* cubic In (space group Pa-3): WC volume of the conventional unit cell 211.8 Å³, number of atoms in the cell 8, volume per atom 26.47 Å³
* Rb3Sr2UTe6 (space group C2/m): r2SCAN+rVV10 volume of the unit cell 956.9 Å³, number of formula units Z 2
* trigonal SnSi5 (space group P3m1): GFN1-xTB (tight binding) volume of the conventional unit cell 140.3 Å³, number of atoms in the cell 6
* monoclinic K2Co(CO3)2·4H2O (space group P2_1/c): r2SCAN+U+rVV10 unit cell volume 456.8 Å³, number of formula units Z 2
* ZrTiC2 (space group Pmmn): GGA-PBEsol cell volume 89.70 Å³, number of formula units Z 2, volume per atom 11.21 Å³
* KAu (space group Fm-3m): DFT-LDA volume of the unit cell (Z = 4) 260.4 Å³, volume per atom 32.55 Å³
* monoclinic Ni3Te2 (space group P2_1/m): MACE-MPA-0 (machine-learned potential) unit cell volume (10 atoms) 174.9 Å³, volume per atom 17.49 Å³
* monoclinic Cu2UO4 (space group C2/m): r2SCAN+rVV10 unit-cell volume (14 atoms) 170.5 Å³, volume per atom 12.18 Å³
* Cu2CdSnS4 (space group Fmm2): MACE-MPA-0 (machine-learned potential) unit cell volume (Z = 4) 696.5 Å³
* full-Heusler YPd2Bi: r2SCAN+rVV10 volume of the conventional unit cell (Z = 4) 322.6 Å³
* hexagonal LaYNi4Ga2 (space group P-6m2): HSE06 hybrid DFT cell volume 137.5 Å³, number of atoms in the cell 8
* monoclinic NbTaO4 (space group Cm): DFT-LDA conventional cell volume 140.5 Å³, number of formula units Z 2
* C22H14N2 (space group P21/c): HSE06+D3(BJ) unit cell volume (Z = 2) 695.0 Å³
* trigonal CuRhAl3 (space group P3m1): SOGGA11 unit cell volume (5 atoms) 78.10 Å³
* Ag2ZnIn2S5 (space group C2221): r2SCAN meta-GGA conventional cell volume (Z = 4) 939.2 Å³, volume per atom 23.48 Å³
* CuAs2F8 (space group C2/m): r2SCAN+rVV10 unit cell volume (Z = 2) 331.3 Å³
* monoclinic P4S6 (space group P2_1/m): r2SCAN+rVV10 cell volume V 471.4 Å³, number of formula units Z 2
* monoclinic Hf4PTe5 (space group C2/m): r2SCAN+rVV10 unit cell volume 518.0 Å³, number of formula units Z 2
* tetragonal Sr2LuV2O7 (space group I4mm): PBE+U volume of the conventional unit cell 307.0 Å³, number of formula units Z 2, volume per atom 12.79 Å³
* trigonal LaScNi2Al2 (space group P-3m1): SCAN volume of the unit cell (6 atoms) 112.1 Å³
* WC-type RuB: optB88-vdW cell volume V 20.57 Å³, number of atoms in the cell 2, volume per atom 10.29 Å³
* tetragonal Tl5Se2I (space group I4/mcm): GGA-PBE volume of the conventional unit cell (Z = 4) 1110 Å³
* monoclinic Cs3RhF6 (space group C2/m): SevenNet-0 (machine-learned potential) cell volume V 445.2 Å³, number of atoms in the cell 20
* orthorhombic TaMoRuPt (space group Pmmm): BEEF-vdW unit cell volume (4 atoms) 62.87 Å³